First-principles data

According to r²SCAN+rVV10, amorphous As0.48Se0.38Sb0.14 (remark: a learned potential made the glass) has a vibrational entropy at 300 K of 5.02 k_B per atom and an energy of zero-point motion of 25.6 meV/atom.

At the r²SCAN+rVV10 level, amorphous Zn0.56Ga0.29Zr0.15O1.29 (remark: a learned potential made the glass) shows a vibrational entropy at 300 K of 2.60 k_B per atom and an energy of zero-point motion of 63.2 meV/atom.

At the r²SCAN+rVV10 level, amorphous Te0.77Sb0.23 (remark: a learned potential made the glass) shows a vibrational entropy at 300 K of 6.18 k_B per atom and an energy of zero-point motion of 16.1 meV/atom.

At the r²SCAN level, amorphous Fe0.53Co0.34Zr0.13 (remark: a learned potential made the glass; some cells are partly ordered) shows a vibrational entropy at 300 K of 3.72 k_B per atom and an energy of zero-point motion of 34.8 meV/atom.

According to r²SCAN+rVV10, amorphous silicon boron oxynitride (Si0.55B0.45O0.944N0.554) (remark: a learned potential made the glass) has a vibrational entropy at 300 K of 1.38 k_B per atom and an energy of zero-point motion of 120 meV/atom.

At the r²SCAN+rVV10 level, amorphous Hf0.39Al0.34Si0.27O1.83 (remark: a learned potential made the glass) shows a vibrational entropy at 300 K of 1.96 k_B per atom and an energy of zero-point motion of 85.1 meV/atom.

According to r²SCAN, amorphous Fe56B31Sc13 (remark: a learned potential made the glass) has a vibrational entropy at 300 K of 2.71 k_B per atom and an energy of zero-point motion of 56.1 meV/atom.

At the r²SCAN+rVV10 level, amorphous tin indium oxide (In/(Sn+In) = 0.44) (remark: a learned potential made the glass) shows a vibrational entropy at 300 K of 2.49 k_B per atom and an energy of zero-point motion of 65.5 meV/atom.